(111)-oriented C-type lutetium pyrosilicate surface, top layer O, then LuO by DFT (r2SCAN) -> filled surface-state position with respect to the VB maximum 0.31 eV, unoccupied surface-state position below the conduction band edge 0.34 eV, isotropic part of the surface stress tensor (positive for tension) -0.1 N/m
(010)-oriented Y$_2$ScIn$_3$Se$_6$ surface (C2/m, No. 12), slab thickness = 12.0 Å by hybrid DFT (HSE06) -> E$_{vac}$ − E$_{VBM}$ 4.1 eV
RbSn3As3 (Pnma), 119Sn Mössbauer spectrum by r2SCAN+rVV10 -> site-averaged isomer shift δ$_{IS}$ (CaSnO$_3$ or SnO$_2$ reference) 2.26 mm/s
TiSnO4 (I-4m2), at 600 K by DFT (r2SCAN) -> frequency below which phonons contribute 50% of κ$_L$ 90 cm^-1, frequency below which phonons contribute 90% of κ$_L$ 280 cm^-1
tetragonal strontium hafnate, under biaxial strain of +4.5% in the (100) plane by PET-OMat-S (machine-learned potential) -> cell volume per atom 15 Å³ per atom
Fe$_2$RhCu (P4/mmm, No. 123) by DFT (r2SCAN) -> ħω_p 6.07 eV, Fermi velocity v$_F$ (rms) 5.50 ×10⁵ m/s, ρ$_{0λ}$ product 8.80 ×10⁻¹⁶ Ω m², minimum plasma energy ħω_p 6.07 eV, plasma frequency along the direction where it is highest 6.08 eV, resistivity scaling figure of merit ρλ for the best axis 8.63 ×10⁻¹⁶ Ω m²
CaNi$_2$Ga (R$\bar{3}$m, No. 166) by DFT (r2SCAN) -> R(450 nm) 51 %, R(550 nm) 46 %, R(633 nm) 50 %, R(650 nm) 50 %
dimolybdenum carbide (Mo$_2$C) (Pbcn, No. 60) by DFT (r2SCAN) -> cell volume per atom 12 Å³ per atom
Ag$_5$Cu$_3$ (P2/m, No. 10) by hybrid DFT (HSE06) (remark: doubtful: it includes the strain energy of another functional's geometry) -> formation energy 0.1 eV atom⁻¹
ordered GeSe$_{0.875}$S$_{0.125}$ (P$\bar{1}$, No. 2), temperature: 600 K by r2SCAN+rVV10 -> lattice thermal conductivity along the a axis within a single 100 nm grain 2.4 W/m·K, b-axis lattice thermal conductivity of a single 100 nm grain 2.4 W/m·K, c-axis κ$_{ph}$ within one 100 nm crystallite 0.81 W/m·K
Bi2AmO4Br (P4/mmm) by DFT (r2SCAN) -> magnitude of the O quadrupole coupling constant 4.19 MHz, maximum oxygen nuclear quadrupole resonance (NQR) frequency 1.13 MHz, zz component of the Br electric-field-gradient tensor in its principal axis system 2.20 ×10²¹ V/m², η of the EFG at Br 0.00, magnitude of the Br quadrupole coupling constant 16.5 MHz, maximum bromine nuclear quadrupole resonance (NQR) frequency 8.23 MHz
Tl$_5$Se$_2$Cl (P4/ncc, No. 130) by r2SCAN+rVV10 -> occupation n_6s per Tl atom 1.8, Tl 6s-band center vs. VBM (occupied states) -5.30 eV, occupation n_6p per Tl atom 1.1, occupation n_4p per Se atom 4.5, Se 4p-band center vs. VBM (occupied states) -2.40 eV, occupation n_3p per Cl atom 5.4